crystal & space group & theory & remark & result \\
\hline
CrC & Fm-3m & SCAN & other calculations of this phase find no net moment & net moment 1.88 μB/formula unit \\
Pt$_{9}$V$_{2}$Ti & P4/mmm, tetragonal & r2SCAN meta-GGA & - & magnetic moment 3.10 μB per formula unit \\
Al$_{3}$BeZrSc & R$\bar{3}$m, rhombohedral & GGA-PBEsol & - & magnetic moment per formula unit 0.00 μB \\
AgCaSb & Pnma, orthorhombic & r²SCAN+rVV10 & - & M$_{tot}$ 0.00 μB per formula unit \\
L12 Rh$_{3}$Sc & - & BEEF-vdW & - & total magnetic moment per formula unit 0.00 μB \\
CrOCl & I4/m, tetragonal & r²SCAN+rVV10 & - & total spin moment 3.0 μB per formula unit \\
PuCuTlBr$_{6}$ & C2/c, monoclinic & r²SCAN+U+rVV10 & - & net magnetic moment 0.00 μB/formula unit \\
rutile TiO$_{2}$ & P4$_{2}$/mnm, tetragonal & r²SCAN+U & - & net moment 0.00 μB/formula unit \\
VTiZrS$_{6}$ & P3m1, trigonal & PBEsol+SOC & another spin order may be lower & M$_{tot}$ 1.01 μB per formula unit \\
Rb3LaBr6 & R-3c & GGA-PBE & - & magnetic moment per formula unit 0.00 μB \\
Zn3CoO4 & P3m1 & r²SCAN+U & - & total magnetic moment 0.00 μB per formula unit \\
MnTe & Fm$\bar{3}$m, cubic & GGA-PBE & not the ground state & magnetic moment 4.20 μB/formula unit \\
GaNiCd$_{2}$O$_{5}$ & Ima2, orthorhombic & r2SCAN meta-GGA & another spin order may be lower & total spin moment 1.00 μB per formula unit \\
ZnCaSi & P6$_{3}$/mmc, hexagonal & r2SCAN meta-GGA & - & magnetic moment 0.00 μB/formula unit \\
SrRhZn2 & R-3m & r2SCAN meta-GGA & - & magnetic moment 0.00 μB per formula unit \\
SrSbF$_{5}$ & Pbcm, orthorhombic & r²SCAN+rVV10 & - & total magnetic moment per formula unit 0.00 μB \\
MnNi8Y3 & R3m & r2SCAN meta-GGA & - & total spin moment 5.41 μB/formula unit \\
AlTh2ON3 & I4mm & r2SCAN meta-GGA & - & net magnetic moment 0.00 μB/formula unit \\
GaNi$_{2}$Mn$_{2}$As & P2$_{1}$/m, monoclinic & r2SCAN meta-GGA & - & total magnetic moment 0.00 μB per formula unit \\
TlSiTe$_{2}$ & P2$_{1}$/c, monoclinic & r2SCAN meta-GGA & - & net moment per formula unit 0.00 μB \\
Hg$_{2}$Mn$_{6}$CN & P4/mmm, tetragonal & HSE06 hybrid DFT & another spin order may be lower & magnetic moment per formula unit 22.62 μB \\
CoMn & Pm$\bar{3}$m, cubic & HSE06 hybrid DFT & - & magnetic moment per formula unit 5.76 μB \\
CaGe$_{38}$TcTe$_{8}$Se$_{32}$ & P1, triclinic & r2SCAN meta-GGA & the magnetic order is undecided & total spin moment 1.00 μB per formula unit \\
CoZnMgF$_{6}$ & P$\bar{3}$1c, trigonal & r²SCAN+U & - & net magnetic moment 3.00 μB per formula unit \\
In$_{8}$Ba$_{8}$O$_{19}$ & Cm, monoclinic & HSE06 hybrid DFT & - & net magnetic moment 0.00 μB/formula unit \\
MgSi$_{4}$C$_{4}$ & R$\bar{3}$m, rhombohedral & HSE06 hybrid DFT & - & magnetic moment 0.00 μB/formula unit \\
Al$_{8}$CuPt$_{3}$ & I4/mmm, tetragonal & r2SCAN meta-GGA & - & net moment per formula unit 0.00 μB \\
YRbTe$_{2}$ & R$\bar{3}$m, rhombohedral & r²SCAN+rVV10 & - & total spin moment 0.00 μB/formula unit \\
PbIr$_{2}$Li$_{7}$ & Cmmm, orthorhombic & r2SCAN meta-GGA & - & total magnetic moment 0.00 μB/formula unit \\
SrNiZr2N4 & Cmcm & r2SCAN meta-GGA & - & total spin moment per formula unit 0.00 μB \\
ScAl4CON3 & R3m & r2SCAN meta-GGA & - & net moment 0.00 μB/formula unit \\
OsGd$_{6}$O$_{12}$ & R$\bar{3}$, rhombohedral & r2SCAN meta-GGA & - & total magnetization per formula unit 16.00 Bohr magnetons \\